Simulation summary

According to r²SCAN+rVV10, Ba4AsCl5 (Immm) has a volume of the unit cell (20 atoms) of 716.6 Å³.

At the AM05 level, La2Hf2O7 (C2/m) shows a volume of the unit cell of 393.5 Å³, a number of atoms in the cell of 22 and a volume per atom of 17.89 Å³.